Calculated properties

At the DFT-r2SCAN level, rhombohedral Au2GeTe (R-3m) shows a V/N of 21 Å³/atom.

At the DFT-r2SCAN level, Hf2GeN (P63/mmc) shows a reflectance at 450 nm of 54 %, a reflectance at 550 nm of 53 %, a reflectance at 633 nm of 55 % and a reflectance at 650 nm of 56 %.